Task: estimate the PET-OMAD-S (machine-learned potential) result for Ca2AgCuS4 in C2/m.
Answer: unit-cell volume 325.8 Å³, number of atoms in the cell 16 and volume per atom 20.36 Å³

Task: estimate the r2SCAN+rVV10 result for NiSnSb2S6 in P21/c.
Answer: unit cell volume (40 atoms) 858.4 Å³ and volume per atom 21.46 Å³

Task: estimate the RPBE result for epsilon-HfH2 in I4/mmm.
Answer: unit-cell volume (6 atoms) 53.70 Å³

Q: What does BLYP give for KCdCO3F in P-6m2?
A: The volume of the conventional unit cell is 105.7 Å³ and the number of atoms in the cell is 7.

Task: estimate the DFT-PBEsol result for ZrTaSi2 in Pmmm.
Answer: cell volume 65.74 Å³ and number of atoms in the cell 4

Q: What does DFT (LDA) give for 1T''-niobium ditelluride?
A: The unit cell volume (18 atoms) is 454.6 Å³.

Task: estimate the DFT-r2SCAN result for BaAg2Pb2 in I4/mmm.
Answer: cell volume V (10 atoms) 290.6 Å³ and volume per atom 29.06 Å³

Q: What does PET-OMAD-S (machine-learned potential) give for B1 aluminum nitride?
A: The unit cell volume (8 atoms) is 66.28 Å³.